Calculations on Co3O4 (Fd-3m) with r²SCAN yield an elastic constant C44 of 112 GPa and an elastic constant C66 of 112 GPa.

Calculations on hexagonal Lu2CN2O2 (P6_3/mmc) (lattice fixed to that of In2CN2O2) with MACE-MPA-0 (machine-learned potential) yield an elastic constant C44 of 41.88 GPa and a polycrystalline Poisson's ratio ν (Hill average) of 0.349.

Calculations on monoclinic HgS (C2) with r²SCAN+D3(BJ) yield an elastic constant C44 of 18.68 GPa and a polycrystalline Poisson's ratio ν (Hill average) of 0.247.

With GGA-PBEsol, we obtain for rhombohedral Rh3InSr2O8 (R3m) an elastic constant C44 of 4.93 GPa and a polycrystalline Poisson's ratio ν (Hill average) of 0.413.